{"formula": "BaCuSn", "sg": "P-6m2, no. 187", "xc": "r2SCAN", "volume of the unit cell [Å³]": 90.42, "number of formula units Z": 1}
{"formula": "GeIn₂S₄", "sg": "Imma, no. 74", "xc": "r2SCAN+rVV10", "cell volume V (28 atoms) [Å³]": 642.6}